First-principles data

Within DFT (LDA), MoO$_3$ in P6$_3$22 is found to have a cell volume of 92.16 Å³ and a number of formula units Z of 2.
LaO$_6$Pb$_2$Ta in C2/m was studied in hybrid DFT (HSE06), where its cell volume equals 311.7 Å³ and its number of formula units Z equals 2.
Within PET-MAD-S 1.6 (machine-learned potential), Fr5BrClI3 in Cm is found to have a cell volume of 1104 Å³ and a number of formula units Z of 2.
Within DFT-PBEsol, CoCuFeGeSn in Pmma is found to have a cell volume (10 atoms) of 137.7 Å³.
Within DFT (r2SCAN), CdMgTe$_4$Zn$_2$ in Cm is found to have a cell volume of 503.0 Å³, a number of formula units Z of 2 and a volume per atom of 31.44 Å³.
Within SevenNet-l3i5 (machine-learned potential), Al2AsSb in R3m is found to have a cell volume (hexagonal axes) of 325.0 Å³, a number of atoms in the cell of 12 and a volume per atom of 27.08 Å³.
Within PET-OMAD-S (machine-learned potential), CdZn5S5Se in P3m1 is found to have a cell volume of 247.4 Å³ and a number of atoms in the cell of 12.
Within DFT-PBEsol, GaMgO$_4$Sc in R3m is found to have a cell volume (hexagonal axes) of 236.1 Å³ and a number of atoms in the cell of 21.
Within AM05, CaIn$_2$Sb in P4/mmm is found to have a cell volume (Z = 1) of 105.2 Å³ and a volume per atom of 26.31 Å³.
CuPS3 in C2/m was studied in r2SCAN+rVV10, where its cell volume (20 atoms) equals 377.6 Å³ and its volume per atom equals 18.88 Å³.
C$_4$MoNbSi$_2$ in P3m1 was studied in DFT (LDA), where its cell volume (8 atoms) equals 93.98 Å³.
CsLiO$_4$Y$_2$ in R-3m was studied in DFT (r2SCAN), where its cell volume (hexagonal axes) equals 366.2 Å³, its number of formula units Z equals 3 and its volume per atom equals 15.26 Å³.
CdCoMnNi in F-43m was studied in hybrid DFT (HSE06), where its cell volume equals 233.3 Å³, its number of atoms in the cell equals 16 and its volume per atom equals 14.58 Å³.
CdHgZn2Se4 in Amm2 was studied in PET-OMat-S (machine-learned potential), where its cell volume equals 429.1 Å³ and its number of formula units Z equals 2.
Within SCAN, ottemannite S$_3$Sn$_2$ is found to have a cell volume of 489.6 Å³, a number of atoms in the cell of 20 and a volume per atom of 24.48 Å³.
Within DFT (r2SCAN), Cd$_3$PbS$_4$ in Cm is found to have a cell volume of 417.1 Å³, a number of atoms in the cell of 16 and a volume per atom of 26.07 Å³.